We ran DFT-PBE on L10 NiFe [P4/mmm, No. 123] and found that its unit cell volume is 22.60 Å³, its number of atoms in the cell is 2 and its volume per atom is 11.30 Å³.
When SrCaN [P3m1] is calculated with r²SCAN+rVV10, the unit cell volume (3 atoms) is 79.20 Å³.
When Nb5Si3 [I4/mcm, No. 140] is calculated with DFT-r2SCAN, the unit cell volume (32 atoms) is 515.5 Å³.
When MgCrF6 [R-3, No. 148] is calculated with DFT-r2SCAN, the unit cell volume (hexagonal axes) is 288.5 Å³, the number of formula units Z is 3 and the volume per atom is 12.02 Å³.
We ran DFT-r2SCAN on Hg2ZnTe3 [C2, No. 5] and found that its unit cell volume is 370.7 Å³, its number of formula units Z is 2 and its volume per atom is 30.89 Å³.
We ran rev-vdW-DF2 on CuYTe2 [R3m, No. 160] and found that its unit cell volume (hexagonal axes, 12 atoms) is 393.7 Å³.
When Sr2Ca2Zn2BiAs3 [Cm, No. 8] is calculated with PET-OMat-S (machine-learned potential), the unit cell volume (Z = 2) is 543.3 Å³.
We ran DFT-r2SCAN on Pd2B [Pnnm] and found that its unit cell volume (6 atoms) is 76.12 Å³.